According to DFT (r2SCAN), the (010) face of CCoLa in No. 14 (12.5 Å thick film) has a γ_surf of 1.37 J m-2.
According to DFT (r2SCAN), the (11-2) surface of CrSi11O25 in P2 (no spin) (remark: may be polar) has a γ_surf of 1.57 J m-2.
According to DFT (r2SCAN), the (001) surface of FeB-type YPt in Pnma (ending in YPt over YPt) has a γ_surf of 1.30 J m-2.
At the r2SCAN+rVV10 level, the (13-3) face of HgMg2Te3 in No. 9 shows a γ_surf of 0.40 J m-2.
At the DFT (r2SCAN) level, the (001) face of Ag6HfY in No. 99 shows a γ_surf of 0.99 J m-2.
At the DFT (LDA) level, the (100) surface of Pb4SnTe5 in Immm (9.1 Å film) (remark: doubtful: it includes the strain energy of another functional's geometry) shows a γ_surf of 0.41 J m-2.
At the hybrid DFT (HSE06) level, the (11-20) face of BaGePd2 in No. 194 (10.9 Å thick film) (remark: doubtful: it includes the strain energy of another functional's geometry) shows a γ_surf of 0.81 J m-2.
At the hybrid DFT (HSE06) level, the (010) face of ordered Mg0.4Cd0.4Hg0.2S in No. 8 (8.2 Å thick film) shows a γ_surf of 0.44 J m-2.